{"compound": "ScMgIr2Ga2", "space_group": "P-3m1, No. 164", "method": "r2SCAN meta-GGA", "cell volume per atom [Å³ per atom]": 16}